| formula | symmetry | method | result |
|---|---|---|---|
| SmSBr | Pmmn | r2SCAN+rVV10 | electron effective mass along a 0.51 mₑ; c-axis electron effective mass 0.80 mₑ; electron effective mass along b 2.5 mₑ |
| AgCo2F8Ga | C2/m | HSE06 | calculated band gap 3.5 eV |